First-principles data

SevenNet-l3i5 (machine-learned potential) gives KCuO (space group I4/mmm) a volume of the unit cell (24 atoms) of 486.2 Å³.
r2SCAN+rVV10 predicts that ZrTi3Co2Ni2Ge4 (space group Pm) has a unit-cell volume of 167.8 Å³ and a number of atoms in the cell of 12.
r2SCAN+rVV10 predicts that Ag2CoAl3 (space group P4/mmm) has a unit cell volume (Z = 1) of 86.44 Å³.
GGA-PBEsol predicts that Ti5Rh3 (space group Im-3m) has a cell volume of 233.7 Å³, a number of formula units Z of 2 and a volume per atom of 14.60 Å³.
r²SCAN gives CsRbH2 (space group P4/mmm) a cell volume V of 120.3 Å³ and a number of formula units Z of 1.
r2SCAN+rVV10 predicts that PbPtF6 (space group R-3) has a conventional cell volume (hexagonal axes) of 306.5 Å³ and a number of atoms in the cell of 24.
r²SCAN gives 1T-tantalum carbosulfide a cell volume V (Z = 1) of 83.10 Å³.
r²SCAN predicts that LuMg2TaN4 (space group C2) has a volume of the unit cell of 533.8 Å³, a number of formula units Z of 6 and a volume per atom of 11.12 Å³.
GGA-PBEsol gives Mn2Fe3 (space group Fmmm) a volume of the unit cell (Z = 4) of 214.2 Å³.
WC gives rock salt potassium chloride a cell volume V of 242.7 Å³, a number of atoms in the cell of 8 and a volume per atom of 30.34 Å³.
LDA gives hexagonal perovskite cesium magnesium trichloride a unit cell volume of 259.4 Å³ and a number of formula units Z of 2.
GGA-PBE gives ferric vanadate-II (remark: not the ground state) a cell volume of 297.4 Å³ and a number of atoms in the cell of 24.
r2SCAN+D4 gives HgSb4S8 (space group C2/c) a unit-cell volume of 2531 Å³ and a number of atoms in the cell of 104.
GGA-PBE predicts that LaGa2 (space group P6/mmm) has a volume of the unit cell of 72.47 Å³ and a number of atoms in the cell of 3.
r2SCAN+rVV10 predicts that CsGeTaS5 (space group P1) has a conventional cell volume (Z = 2) of 414.4 Å³.
r2SCAN+U gives BaVO3 (space group Pm-3m) a unit cell volume of 61.10 Å³, a number of formula units Z of 1 and a volume per atom of 12.22 Å³.
GGA-PBEsol gives Al2Ga2P3As (space group Pm) a volume of the unit cell of 167.1 Å³ and a number of formula units Z of 1.
LDA gives thiospinel NiRh2S4 a volume of the conventional unit cell (Z = 8) of 870.8 Å³.
GGA-PBEsol gives NaInZrF6 (space group P312) a cell volume V of 166.1 Å³ and a number of atoms in the cell of 9.
r²SCAN gives Cs3In3Sb2 (space group R-3m) a volume of the conventional unit cell (hexagonal axes, 24 atoms) of 939.1 Å³.
MS2 gives CaLaCuGa (space group F-43m) a unit cell volume (Z = 4) of 386.4 Å³ and a volume per atom of 24.15 Å³.
r²SCAN predicts that YNi4Al (space group Cmmm) has a unit cell volume (12 atoms) of 165.8 Å³.
PET-MAD-S 1.6 (machine-learned potential) gives NaLi3Be2TeS3 (space group Cm) a unit-cell volume of 368.3 Å³ and a number of atoms in the cell of 20.
r²SCAN predicts that SrNiSb (space group I41md) has a unit cell volume of 298.2 Å³ and a number of formula units Z of 4.
GGA-PBEsol gives VMoGe3As (space group Cm) a conventional cell volume (24 atoms) of 352.1 Å³.
optB86b-vdW predicts that gallium niobate (space group I-4m2) has a conventional cell volume (Z = 2) of 149.9 Å³.
GGA-PBEsol predicts that Li3Hg2In3S8 (space group P-4) has a cell volume V of 370.0 Å³, a number of formula units Z of 1 and a volume per atom of 23.13 Å³.
HSE gives Li2BaSnTe4 (space group I-42m) a unit cell volume of 539.5 Å³ and a number of atoms in the cell of 16.
LDA gives rock-salt ZrN (space group Fm-3m) a unit cell volume of 93.00 Å³ and a number of formula units Z of 4.
rVV10 predicts that AgBiOSe (space group P4/nmm) has a conventional cell volume (Z = 2) of 159.3 Å³.
MACE-MPA-0 (machine-learned potential) predicts that Mg2GeSiO6 (space group Cc) has a unit cell volume of 439.1 Å³, a number of formula units Z of 4 and a volume per atom of 10.98 Å³.
GGA-PBEsol predicts that ordered Zr0.5Ti0.5O2 (space group Pnc2) has a unit cell volume (12 atoms) of 134.8 Å³.